Computed values

Ti₂Pt₂InBi (space group I4̄2d) (300 K) was studied in DFT (r2SCAN), where its intragrain lattice thermal conductivity along a for a grain size of 100 nm equals 4.0 W/m-K, its lattice thermal conductivity κL of an individual 100 nm crystallite along the b axis equals 4.0 W/m-K and its intragranular κ_lat along the c axis (grain size 100 nm) equals 3.6 W/m-K.
NaCrSi2O6 (space group C2/c) (at 600 K) was studied in r2SCAN+U, where its intragrain lattice thermal conductivity along a for a grain size of 100 nm equals 3.2 W/m-K, its lattice thermal conductivity κL of an individual 100 nm crystallite along the b axis equals 3.1 W/m-K and its intragranular κ_lat along the c axis (grain size 100 nm) equals 5.4 W/m-K.
Within DFT (r2SCAN), Rb2Pd3S4 (space group Fmmm) (at 300 K) is found to have an intragrain lattice thermal conductivity along a for a grain size of 100 nm of 2.9 W/m-K, a lattice thermal conductivity κL of an individual 100 nm crystallite along the b axis of 2.6 W/m-K and an intragranular κ_lat along the c axis (grain size 100 nm) of 0.33 W/m-K.
Na3InCl6 (space group P-31c) (at 300 K) was studied in r2SCAN+rVV10, where its intragrain lattice thermal conductivity along a for a grain size of 100 nm equals 0.76 W/m-K, its lattice thermal conductivity κL of an individual 100 nm crystallite along the b axis equals 0.76 W/m-K and its intragranular κ_lat along the c axis (grain size 100 nm) equals 0.85 W/m-K.
Sr2CaS3 (space group P-3m1) (at 600 K) was studied in r2SCAN+rVV10, where its intragrain lattice thermal conductivity along a for a grain size of 100 nm equals 3.1 W/m-K, its lattice thermal conductivity κL of an individual 100 nm crystallite along the b axis equals 3.1 W/m-K and its intragranular κ_lat along the c axis (grain size 100 nm) equals 2.3 W/m-K.
BiMgO₃ (space group R3) (600 K) was studied in DFT (r2SCAN), where its intragrain lattice thermal conductivity along a for a grain size of 100 nm equals 1.7 W/m-K, its lattice thermal conductivity κL of an individual 100 nm crystallite along the b axis equals 1.7 W/m-K and its intragranular κ_lat along the c axis (grain size 100 nm) equals 1.5 W/m-K.
FeCo₂B (space group Pnma) (600 K) was studied in DFT (r2SCAN) (remark: metallic, and in good metals electrons carry most of the heat; the lattice part leaves out scattering by electrons, so may be too high), where its intragrain lattice thermal conductivity along a for a grain size of 100 nm equals 4.0 W/m-K, its lattice thermal conductivity κL of an individual 100 nm crystallite along the b axis equals 4.5 W/m-K and its intragranular κ_lat along the c axis (grain size 100 nm) equals 3.4 W/m-K.
Within DFT (r2SCAN), NaLi₂LaP₂ (space group P3̄m1) (300 K) is found to have an intragrain lattice thermal conductivity along a for a grain size of 100 nm of 2.5 W/m-K, a lattice thermal conductivity κL of an individual 100 nm crystallite along the b axis of 2.5 W/m-K and an intragranular κ_lat along the c axis (grain size 100 nm) of 1.2 W/m-K.
Within DFT (r2SCAN), Cu2F5 (space group C2/c) (at 300 K) is found to have an intragrain lattice thermal conductivity along a for a grain size of 100 nm of 2.7 W/m-K, a lattice thermal conductivity κL of an individual 100 nm crystallite along the b axis of 4.0 W/m-K and an intragranular κ_lat along the c axis (grain size 100 nm) of 5.5 W/m-K.
Within DFT (r2SCAN), Hg₂GeSiP₄ (space group I4̄) (300 K) is found to have an intragrain lattice thermal conductivity along a for a grain size of 100 nm of 1.4 W/m-K, a lattice thermal conductivity κL of an individual 100 nm crystallite along the b axis of 1.4 W/m-K and an intragranular κ_lat along the c axis (grain size 100 nm) of 1.2 W/m-K.
Ba5CrN5 (space group C2/m) (at 300 K) was studied in r2SCAN+rVV10, where its intragrain lattice thermal conductivity along a for a grain size of 100 nm equals 2.2 W/m-K, its lattice thermal conductivity κL of an individual 100 nm crystallite along the b axis equals 2.1 W/m-K and its intragranular κ_lat along the c axis (grain size 100 nm) equals 0.90 W/m-K.
YMoN3 (space group Pmc21) (at 300 K) was studied in DFT (r2SCAN), where its intragrain lattice thermal conductivity along a for a grain size of 100 nm equals 5.6 W/m-K, its lattice thermal conductivity κL of an individual 100 nm crystallite along the b axis equals 4.3 W/m-K and its intragranular κ_lat along the c axis (grain size 100 nm) equals 4.0 W/m-K.
CrO(OH) (space group Pmn21) (at 300 K) was studied in r2SCAN+U, where its intragrain lattice thermal conductivity along a for a grain size of 100 nm equals 32 W/m-K, its lattice thermal conductivity κL of an individual 100 nm crystallite along the b axis equals 20 W/m-K and its intragranular κ_lat along the c axis (grain size 100 nm) equals 24 W/m-K.
Cu₂MnSiTe₄ (space group I4̄2m) (300 K) was studied in r2SCAN+rVV10, where its intragrain lattice thermal conductivity along a for a grain size of 100 nm equals 3.2 W/m-K, its lattice thermal conductivity κL of an individual 100 nm crystallite along the b axis equals 3.2 W/m-K and its intragranular κ_lat along the c axis (grain size 100 nm) equals 2.5 W/m-K.
Within DFT (r2SCAN), Ca₄SeS₃ (space group P2/c) (600 K) is found to have an intragrain lattice thermal conductivity along a for a grain size of 100 nm of 3.1 W/m-K, a lattice thermal conductivity κL of an individual 100 nm crystallite along the b axis of 2.9 W/m-K and an intragranular κ_lat along the c axis (grain size 100 nm) of 3.3 W/m-K.
perovskite SmCrO₃ (300 K) was studied in r2SCAN+U, where its intragrain lattice thermal conductivity along a for a grain size of 100 nm equals 4.8 W/m-K, its lattice thermal conductivity κL of an individual 100 nm crystallite along the b axis equals 5.1 W/m-K and its intragranular κ_lat along the c axis (grain size 100 nm) equals 4.8 W/m-K.
Within r2SCAN+U, alpha-PbO2-type MnF₂ (300 K) is found to have an intragrain lattice thermal conductivity along a for a grain size of 100 nm of 3.3 W/m-K, a lattice thermal conductivity κL of an individual 100 nm crystallite along the b axis of 3.3 W/m-K and an intragranular κ_lat along the c axis (grain size 100 nm) of 3.9 W/m-K.
InSiSe₃ (space group P3̄1m) (600 K) was studied in r2SCAN+rVV10, where its intragrain lattice thermal conductivity along a for a grain size of 100 nm equals 1.6 W/m-K, its lattice thermal conductivity κL of an individual 100 nm crystallite along the b axis equals 1.6 W/m-K and its intragranular κ_lat along the c axis (grain size 100 nm) equals 0.47 W/m-K.
Within DFT (r2SCAN), GaCrS3 (space group Pnma) (at 300 K) is found to have an intragrain lattice thermal conductivity along a for a grain size of 100 nm of 3.2 W/m-K, a lattice thermal conductivity κL of an individual 100 nm crystallite along the b axis of 17 W/m-K and an intragranular κ_lat along the c axis (grain size 100 nm) of 3.8 W/m-K.
Ba₃CaPdO₆ (space group R3̄c) (600 K) was studied in DFT (r2SCAN), where its intragrain lattice thermal conductivity along a for a grain size of 100 nm equals 1.7 W/m-K, its lattice thermal conductivity κL of an individual 100 nm crystallite along the b axis equals 1.7 W/m-K and its intragranular κ_lat along the c axis (grain size 100 nm) equals 3.0 W/m-K.
MgZn₃(CO₃)₄ (space group R3̄) (300 K) was studied in DFT (r2SCAN), where its intragrain lattice thermal conductivity along a for a grain size of 100 nm equals 3.9 W/m-K, its lattice thermal conductivity κL of an individual 100 nm crystallite along the b axis equals 3.9 W/m-K and its intragranular κ_lat along the c axis (grain size 100 nm) equals 3.4 W/m-K.
GdBi₂O₄I (space group P4/mmm) (300 K) was studied in DFT (r2SCAN), where its intragrain lattice thermal conductivity along a for a grain size of 100 nm equals 6.1 W/m-K, its lattice thermal conductivity κL of an individual 100 nm crystallite along the b axis equals 6.1 W/m-K and its intragranular κ_lat along the c axis (grain size 100 nm) equals 0.80 W/m-K.
Within DFT (r2SCAN), DyPS4 (space group I41/acd) (at 300 K) is found to have an intragrain lattice thermal conductivity along a for a grain size of 100 nm of 0.97 W/m-K, a lattice thermal conductivity κL of an individual 100 nm crystallite along the b axis of 0.97 W/m-K and an intragranular κ_lat along the c axis (grain size 100 nm) of 1.1 W/m-K.
Within DFT (r2SCAN), Y₂Ti₂O₅Se₂ (space group I4/mmm) (600 K) is found to have an intragrain lattice thermal conductivity along a for a grain size of 100 nm of 3.4 W/m-K, a lattice thermal conductivity κL of an individual 100 nm crystallite along the b axis of 3.4 W/m-K and an intragranular κ_lat along the c axis (grain size 100 nm) of 1.2 W/m-K.